{"compound": "ordered BaYAs0.5P0.5", "space_group": "Imma", "method": "PBEsol", "lowest optical phonon at the zone centre (negative if imaginary) [cm⁻¹]": -48.93}
{"compound": "CuMnAs", "space_group": "P4/nmm", "system": "-3% biaxial strain in the (001) plane", "method": "PBEsol", "remark": "not the ground state", "lowest optical phonon at the zone centre (negative if imaginary) [cm⁻¹]": 81.61}
{"compound": "YAg3Al2", "space_group": "Cmmm", "method": "PET-OMat-S (machine-learned potential)", "lowest optical phonon at the zone centre (negative if imaginary) [cm⁻¹]": 47.80}
{"compound": "FeRu7", "space_group": "Fm-3m", "method": "MACE-MPA-0 (machine-learned potential)", "lowest optical phonon at the zone centre (negative if imaginary) [cm⁻¹]": 71.92}
{"compound": "BaY2ZnSe5", "space_group": "I4/mcm", "system": "on the lattice of BaLa2ZnSe5", "method": "PBEsol", "lowest optical phonon at the zone centre (negative if imaginary) [cm⁻¹]": 38.73}
{"compound": "ScTa5", "space_group": "Cmmm", "method": "PET-OMAD-S (machine-learned potential)", "lowest optical phonon at the zone centre (negative if imaginary) [cm⁻¹]": 65.61}
{"compound": "TiNBr", "space_group": "R-3m", "method": "rVV10", "lowest optical phonon at the zone centre (negative if imaginary) [cm⁻¹]": 77.93}
{"compound": "ZrTe2", "space_group": "R-3m", "system": "-1.2% uniaxial strain along [11-20]", "method": "HSE06+D3(BJ)", "lowest optical phonon at the zone centre (negative if imaginary) [cm⁻¹]": 104.7}
{"compound": "Sc2NbZn", "space_group": "P4/mmm", "system": "-3.6% biaxial strain in the (100) plane", "method": "r²SCAN", "lowest optical phonon at the zone centre (negative if imaginary) [cm⁻¹]": 129.0}
{"compound": "ordered Mg0.25Cd0.25Zn0.5O", "space_group": "Amm2", "method": "PBEsol", "lowest optical phonon at the zone centre (negative if imaginary) [cm⁻¹]": 47.90}
{"compound": "Ca3Sn2O7", "space_group": "Cmmm", "method": "rigid-ion Morse (force field)", "lowest optical phonon at the zone centre (negative if imaginary) [cm⁻¹]": -119.9}
{"compound": "HfZrN2O", "space_group": "I4mm", "method": "PBEsol", "lowest optical phonon at the zone centre (negative if imaginary) [cm⁻¹]": 167.2}